DFT results

Task: estimate the HSE result for Ti3W5 [#229].
Answer: formation energy 0.10 eV per atom